DFT results

Li3RhO4 (C2/m) / DFT-r2SCAN / principal component of the electric field gradient at the rhodium site 1.77 ×10²¹ V/m² / η_Q(Rh) 0.67
Ag4Mg8Y (I4/mmm) / DFT-r2SCAN / principal component of the electric field gradient at the yttrium site -0.67 ×10²¹ V/m² / η_Q(Y) 0.00 / principal component of the electric field gradient at the silver site 5.08 ×10²¹ V/m² / η_Q(Ag) 0.76
RhBaS2 (Cmcm) / r2SCAN+rVV10 / principal component of the electric field gradient at the sulfur site -8.77 ×10²¹ V/m² / η_Q(S) 0.06 / magnitude of the S quadrupole coupling constant 14.7 MHz / highest pure quadrupole resonance frequency of sulfur 7.36 MHz
WMo2Al8 (C2/m) / DFT-r2SCAN / principal component of the electric field gradient at the tungsten site -29.3 ×10²¹ V/m² / η_Q(W) 0.01 / principal component of the electric field gradient at the molybdenum site -10.3 ×10²¹ V/m² / η_Q(Mo) 0.41 / magnitude of the Mo quadrupole coupling constant 5.46 MHz / highest pure quadrupole resonance frequency of molybdenum 1.59 MHz
WSrBa2O6 (Pn-3) / DFT-r2SCAN / principal component of the electric field gradient at the oxygen site 0.73 ×10²¹ V/m² / η_Q(O) 0.83 / magnitude of the O quadrupole coupling constant 0.450 MHz / highest pure quadrupole resonance frequency of oxygen 0.123 MHz
Cu3NbP4O16 (Pm) / DFT-r2SCAN / principal component of the electric field gradient at the niobium site 16.0 ×10²¹ V/m² / η_Q(Nb) 0.02 / magnitude of the Nb quadrupole coupling constant 124 MHz / highest pure quadrupole resonance frequency of niobium 20.7 MHz
Ce2HTe2F (P-6m2) / DFT-r2SCAN / principal component of the electric field gradient at the fluorine site -5.66 ×10²¹ V/m² / η_Q(F) 0.00
TaZr2C3 (I4/mmm) / DFT-r2SCAN / principal component of the electric field gradient at the zirconium site 2.62 ×10²¹ V/m² / η_Q(Zr) 0.00 / magnitude of the Zr quadrupole coupling constant 11.1 MHz / highest pure quadrupole resonance frequency of zirconium 3.34 MHz / principal component of the electric field gradient at the tantalum site -21.0 ×10²¹ V/m² / η_Q(Ta) 0.00
Zn2Cu7Mg3 (R-3m) / DFT-r2SCAN / principal component of the electric field gradient at the zinc site -5.72 ×10²¹ V/m² / η_Q(Zn) 0.00 / magnitude of the Zn quadrupole coupling constant 16.9 MHz / highest pure quadrupole resonance frequency of zinc 5.06 MHz
Cr3FeNi12 (P4/mmm) / DFT-r2SCAN / principal component of the electric field gradient at the iron site -0.07 ×10²¹ V/m² / η_Q(Fe) 0.00
LiNaGe2F6 (C2/c) / DFT-r2SCAN / principal component of the electric field gradient at the sodium site 1.60 ×10²¹ V/m² / η_Q(Na) 0.01 / magnitude of the Na quadrupole coupling constant 4.03 MHz / highest pure quadrupole resonance frequency of sodium 2.01 MHz / principal component of the electric field gradient at the lithium site -0.077 ×10²¹ V/m² / η_Q(Li) 0.90
Cd3Zr (Pm-3m) / DFT-r2SCAN / principal component of the electric field gradient at the zirconium site 0.00 ×10²¹ V/m² / principal component of the electric field gradient at the cadmium site 9.64 ×10²¹ V/m² / η_Q(Cd) 0.00
IrCo2Ti3 (P4/mmm) / DFT-r2SCAN / principal component of the electric field gradient at the cobalt site 1.78 ×10²¹ V/m² / η_Q(Co) 0.00 / magnitude of the Co quadrupole coupling constant 18.1 MHz / highest pure quadrupole resonance frequency of cobalt 3.87 MHz
Sn2Mn6CN (P4/mmm) / DFT-r2SCAN / principal component of the electric field gradient at the tin site 6.86 ×10²¹ V/m² / η_Q(Sn) 0.06 / principal component of the electric field gradient at the carbon site -0.23 ×10²¹ V/m² / η_Q(C) 0.00 / principal component of the electric field gradient at the nitrogen site -0.76 ×10²¹ V/m² / η_Q(N) 0.00
AlInAg2 (C2/m) / DFT-r2SCAN / principal component of the electric field gradient at the aluminum site 2.45 ×10²¹ V/m² / η_Q(Al) 0.88 / magnitude of the Al quadrupole coupling constant 8.68 MHz / highest pure quadrupole resonance frequency of aluminum 2.34 MHz
Bi4Sn4Ba3 (Immm) / r2SCAN+rVV10 / principal component of the electric field gradient at the tin site -6.47 ×10²¹ V/m² / η_Q(Sn) 0.37
Ga2Pd2Ca (I4/mmm) / DFT-r2SCAN / principal component of the electric field gradient at the calcium site -1.03 ×10²¹ V/m² / η_Q(Ca) 0.00 / magnitude of the Ca quadrupole coupling constant 1.01 MHz / highest pure quadrupole resonance frequency of calcium 0.217 MHz / principal component of the electric field gradient at the gallium site -0.94 ×10²¹ V/m² / η_Q(Ga) 0.00
Ir3MnRb2O12 (R-3m) / DFT-r2SCAN / principal component of the electric field gradient at the rubidium site 0.40 ×10²¹ V/m² / η_Q(Rb) 0.00 / magnitude of the Rb quadrupole coupling constant 1.30 MHz / highest pure quadrupole resonance frequency of rubidium 0.649 MHz
Ni2Mg5Ca (Immm) / DFT-r2SCAN / principal component of the electric field gradient at the calcium site 2.78 ×10²¹ V/m² / η_Q(Ca) 0.07 / magnitude of the Ca quadrupole coupling constant 2.74 MHz / highest pure quadrupole resonance frequency of calcium 0.587 MHz / principal component of the electric field gradient at the nickel site 0.53 ×10²¹ V/m² / η_Q(Ni) 0.30
InSc2N (R-3m) / DFT-r2SCAN / principal component of the electric field gradient at the scandium site 1.21 ×10²¹ V/m² / η_Q(Sc) 0.00 / magnitude of the Sc quadrupole coupling constant 6.41 MHz / highest pure quadrupole resonance frequency of scandium 1.37 MHz / principal component of the electric field gradient at the indium site -28.8 ×10²¹ V/m² / η_Q(In) 0.00
Pd7InSe2 (I4/mmm) / DFT-r2SCAN / principal component of the electric field gradient at the indium site -2.01 ×10²¹ V/m² / η_Q(In) 0.00 / magnitude of the In quadrupole coupling constant 37.4 MHz / highest pure quadrupole resonance frequency of indium 6.24 MHz / principal component of the electric field gradient at the selenium site 1.08 ×10²¹ V/m² / η_Q(Se) 0.00
ZnLi2Si (P63/mmc) / DFT-r2SCAN / principal component of the electric field gradient at the lithium site -0.01 ×10²¹ V/m² / principal component of the electric field gradient at the zinc site 11.1 ×10²¹ V/m² / η_Q(Zn) 0.00 / magnitude of the Zn quadrupole coupling constant 32.8 MHz / highest pure quadrupole resonance frequency of zinc 9.83 MHz / principal component of the electric field gradient at the silicon site 0.19 ×10²¹ V/m²
AlGa3IrSr (Pmma) / DFT-r2SCAN / principal component of the electric field gradient at the strontium site -4.59 ×10²¹ V/m² / η_Q(Sr) 0.75 / magnitude of the Sr quadrupole coupling constant 33.9 MHz / highest pure quadrupole resonance frequency of strontium 5.38 MHz / principal component of the electric field gradient at the aluminum site -7.39 ×10²¹ V/m² / η_Q(Al) 0.15
Cs2KCeF6 (Fm-3m) / r2SCAN+U / principal component of the electric field gradient at the cesium site 0.00 ×10²¹ V/m² / principal component of the electric field gradient at the potassium site 0.00 ×10²¹ V/m² / principal component of the electric field gradient at the cerium site 0.00 ×10²¹ V/m² / principal component of the electric field gradient at the fluorine site -0.96 ×10²¹ V/m² / η_Q(F) 0.00